Simulation summary

PtAuSb4 [P21/c]; r2SCAN; mean Bader charge (Pt): -0.87 e; mean Bader charge (Au): -0.67 e; mean Bader charge (Sb): 0.39 e